Simulation summary

Q: What does rev-vdW-DF2 give for GaS (gallium(II) sulfide) (C2/m)?
A: The barrier to sliding is 1.47 meV/Å² and the barrier to sliding, at the harder gap if there are two is 1.47 meV/Å².